TiTa3Mn4 (space group P4/mmm) by DFT (r2SCAN) => magnitude of the spin contribution to the titanium magnetic moment in the presence of SOC 0.21 μB, total spin moment M_spin with spin–orbit coupling (SOC) 0.43 μB per formula unit
cerium platinum hydride CePtH₅ (space group Imm2) by DFT (r2SCAN) => magnitude of the spin contribution to the cerium magnetic moment in the presence of SOC 0.97 μB
lithium plutonium chloride LiPu₂Cl₆ (space group P2₁/c) by r²SCAN+rVV10 => magnitude of the spin contribution to the plutonium magnetic moment in the presence of SOC 4.97 μB, total spin moment M_spin with spin–orbit coupling (SOC) 10.71 μB per formula unit
scandium nickel antimonide Sc₆NiSb₂ (space group P6̄2m) by DFT (r2SCAN) => magnitude of the spin contribution to the nickel magnetic moment in the presence of SOC 0.27 μB, total spin moment M_spin with spin–orbit coupling (SOC) 4.30 μB per formula unit
sodium chromium uranium oxide NaCrU₂O₈ (space group Cmmm) by r²SCAN+U => magnitude of the spin contribution to the chromium magnetic moment in the presence of SOC 2.45 μB, total spin moment M_spin with spin–orbit coupling (SOC) 3.00 μB per formula unit
gadolinium zinc indium telluride GdZnInTe₃ (space group Cmcm) by r²SCAN+rVV10 => magnitude of the spin contribution to the gadolinium magnetic moment in the presence of SOC 7.00 μB
Ba2 Cu2 O10 Pt1 Sr1 Y2 (space group C2/m) by DFT (r2SCAN) => magnitude of the spin contribution to the copper magnetic moment in the presence of SOC 0.62 μB
barium lanthanum neptunium oxide Ba₂LaNpO₆ (space group P2₁/c) by DFT (r2SCAN) => magnitude of the spin contribution to the neptunium magnetic moment in the presence of SOC 1.69 μB
BiAmRu2O7 (space group Imma) by DFT (r2SCAN) => magnitude of the spin contribution to the americium magnetic moment in the presence of SOC 5.01 μB, magnitude of the spin contribution to the ruthenium magnetic moment in the presence of SOC 1.01 μB, total spin moment M_spin with spin–orbit coupling (SOC) 5.68 μB per formula unit
barium bismuth rhodium oxide Ba₂BiRhO₆ (space group Fm3̄m) by DFT (r2SCAN) => magnitude of the spin contribution to the rhodium magnetic moment in the presence of SOC 0.92 μB, total spin moment M_spin with spin–orbit coupling (SOC) 1.86 μB per formula unit
gold chromium tin sulfide AuCrSnS₃ (space group Cmcm) by DFT (r2SCAN) => magnitude of the spin contribution to the chromium magnetic moment in the presence of SOC 2.78 μB
chromium protactinium ruthenium oxide CrPaRuO₆ (space group P3̄1c) by r²SCAN+U => magnitude of the spin contribution to the chromium magnetic moment in the presence of SOC 2.34 μB, magnitude of the spin contribution to the ruthenium magnetic moment in the presence of SOC 1.07 μB, total spin moment M_spin with spin–orbit coupling (SOC) 1.01 μB per formula unit